Calculated properties

At the DD-r2SCANH with spin-orbit coupling level, Rb2Ba2CeO5 (C2, monoclinic) shows a DD-r2SCANH minimum direct gap minus fundamental gap of 0.05 eV.
According to DD-r2SCANH with spin-orbit coupling, sulvanite Cu3NbTe4 (P-43m) has a DD-r2SCANH minimum direct gap minus fundamental gap of 0.58 eV.